compound & symmetry & method & remark & result \\
\hline
tetragonal Mg4IrPt3 & P4/mmm & DFT (r2SCAN) & - & states at the Fermi level per eV per atom of its element (Ir 5d) 0.34; states at the Fermi level per eV per atom of its element (Pt 5d) 0.26 \\
La6CoPtIn2 & P-1 & DFT (r2SCAN) & - & electrons per atom (filled shells, La 5d) 2.1; band centre from the Fermi level (filled shells, La 5d) -1.74 eV; electrons per atom (filled shells, La 4f) 0.2; band centre from the Fermi level (filled shells, La 4f) -1.55 eV; electrons per atom (filled shells, Co 3d) 7.9; band centre from the Fermi level (filled shells, Co 3d) -2.11 eV \\
rhombohedral Zr5P2S4 & R-3m & r2SCAN+rVV10 & - & mean Bader charge (Zr) 1.77 e; mean Bader charge (P) -1.83 e; mean Bader charge (S) -1.29 e \\
interface between Pt3Mn and a-Al2O3 & - & DFT (r2SCAN) & a learned potential made the glass & work function of the parted electrode 5.089 eV; unrelaxed work of separation 1.359 J/m² \\
Y6BiAs3Se2 & C2/m & r2SCAN+rVV10 & - & states at the Fermi level per eV per atom of its element (Y 4d) 0.48; states at the Fermi level per eV per atom of its element (Bi 6s) 0.002; states at the Fermi level per eV per atom of its element (Bi 6p) 0.12; states at the Fermi level per eV per atom of its element (As 4s) 0.003; states at the Fermi level per eV per atom of its element (As 4p) 0.068; states at the Fermi level per eV per atom of its element (Se 4p) 0.065 \\
orthorhombic V15Mn & Cmmm & DFT (r2SCAN) & - & field gradient Vzz (Mn) -0.20 ×10²¹ V/m²; field gradient's asymmetry (Mn) 0.83; quadrupole coupling size (Mn) 1.59 MHz; highest NQR line (Mn) 0.433 MHz \\
monoclinic Tl2Hg2UI6 & C2/m & r2SCAN+rVV10 & - & electron mass (at 5° from [101]) 9.4 m_e; electron mass (along b) 35 m_e; electron mass (at 4° from [10−1]) 41 m_e \\
orthorhombic Ca2Zn3Ga & Fmmm & DFT (r2SCAN) & - & electrons per atom (filled shells, Zn 3d) 10; band centre from the Fermi level (filled shells, Zn 3d) -7.26 eV; electrons per atom (filled shells, Ga 4s) 1.7; band centre from the Fermi level (filled shells, Ga 4s) -6.07 eV; electrons per atom (filled shells, Ga 4p) 3.6; band centre from the Fermi level (filled shells, Ga 4p) -1.78 eV \\